Calculations on tetragonal SnCuAg2 in I-4m2, No. 119 with MACE-MPA-0 (machine-learned potential) yield a cell volume (8 atoms) of 142.6 Å³. With r²SCAN+U+rVV10, we obtain for Cu2O in Pn-3m a cell volume of 76.68 Å³ and a number of formula units Z of 2. With HSE06, we obtain for LaAlTa2O8 in Imm2 a cell volume of 314.6 Å³, a number of atoms in the cell of 24 and a volume per atom of 13.11 Å³. Calculations on cubic Ti8CN7 in Fm-3m, No. 225 with r2SCAN yield a cell volume of 611.2 Å³, a number of atoms in the cell of 64 and a volume per atom of 9.550 Å³. Calculations on CaMnAl6 in P4/mmm with HSE06 (remark: doubtful) yield a cell volume (Z = 1) of 158.3 Å³ and a volume per atom of 19.79 Å³. Calculations on Sr2HfSnO6 in C2/m with AM05 yield a cell volume (Z = 2) of 268.4 Å³. With vdW-DF-cx, we obtain for trigonal NiPb2Se2Te in P3m1, No. 156 a cell volume (6 atoms) of 148.2 Å³. With MS-B86bl, we obtain for TaAlGe in I4mm a cell volume of 97.06 Å³ and a number of formula units Z of 2. With LDA, we obtain for trigonal PbZnSSe in P3m1, No. 156 a cell volume (4 atoms) of 109.5 Å³ and a volume per atom of 27.38 Å³. With HSE06, we obtain for NaLi3(SO4)2 in P-1 a cell volume of 170.9 Å³ and a number of atoms in the cell of 14. With r²SCAN+D4, we obtain for rhombohedral HfAs2Se2 in R-3m, No. 166 a cell volume (hexagonal axes, Z = 3) of 373.5 Å³. With LDA, we obtain for trigonal TaCs2I6 in P-3m1, No. 164 a cell volume of 335.7 Å³, a number of formula units Z of 1 and a volume per atom of 37.30 Å³. Calculations on orthorhombic Ag3LaBa2O7 in Pmmm, No. 47 with PBEsol yield a cell volume (13 atoms) of 201.9 Å³. Calculations on monoclinic Hg3BeTeSe3 in Cm, No. 8 with PET-OMat-S+D3(BJ) (machine-learned potential) yield a cell volume (Z = 2) of 434.5 Å³. Calculations on orthorhombic InSc2N2 in Pmmn, No. 59 with r2SCAN yield a cell volume (40 atoms) of 583.6 Å³ and a volume per atom of 14.59 Å³. Calculations on cubic Fe3LiC in Pm-3m, No. 221 with PBEsol yield a cell volume (Z = 1) of 52.04 Å³. Calculations on tetragonal WLiRbO4 in I-4, No. 82 with r2SCAN yield a cell volume (Z = 2) of 261.1 Å³. Calculations on In3AlGaAs5 in Cm with PBEsol yield a cell volume of 517.0 Å³, a number of formula units Z of 2 and a volume per atom of 25.85 Å³. Calculations on rhombohedral Pt12Ni3CuNb8 in R-3m, No. 166 with PBEsol yield a cell volume (hexagonal axes, 72 atoms) of 1101 Å³. Calculations on cubic double perovskite MnSr2TeO6 with PET-OMat-S (machine-learned potential) (remark: not the ground state) yield a cell volume (Z = 4) of 541.4 Å³. Calculations on orthorhombic NiK2As2 in Cmcm, No. 63 with r2SCAN yield a cell volume of 526.8 Å³ and a number of atoms in the cell of 20. With WC, we obtain for MgCdSe2 in R3m a cell volume (hexagonal axes, 12 atoms) of 324.6 Å³. Calculations on cubic PtSrF6 in Fm-3m, No. 225 with LDA yield a cell volume of 615.0 Å³ and a number of formula units Z of 4. Calculations on orthorhombic NiTiSi in Pnma, No. 62 with PBEsol yield a cell volume of 153.6 Å³ and a number of atoms in the cell of 12. Calculations on V3W5 in Im-3m with PET-OMat-S (machine-learned potential) yield a cell volume of 241.5 Å³, a number of atoms in the cell of 16 and a volume per atom of 15.09 Å³. With PBEsol, we obtain for YLuCu2In4 in Amm2 a cell volume of 327.2 Å³, a number of atoms in the cell of 16 and a volume per atom of 20.45 Å³. Calculations on tetragonal Ni2PdFe in P4/mmm, No. 123 with EAM (force field) yield a cell volume (Z = 1) of 49.01 Å³. With HSE06, we obtain for BiCuTe2 in R3m a cell volume (hexagonal axes) of 363.6 Å³ and a number of atoms in the cell of 12. Calculations on tetragonal Al3Co2Fe2Si in P4/mmm, No. 123 with PBEsol yield a cell volume of 88.99 Å³ and a number of formula units Z of 1. With PBE, we obtain for rock salt YbS in Fm-3m, No. 225 a cell volume of 173.9 Å³ and a number of atoms in the cell of 8. With PW91, we obtain for orthorhombic GaIn3AsSb3 in Pmm2, No. 25 a cell volume (8 atoms) of 268.1 Å³. With r2SCAN, we obtain for Ti2Mo2Au6N3 in R-3m a cell volume (hexagonal axes) of 537.0 Å³ and a number of formula units Z of 3.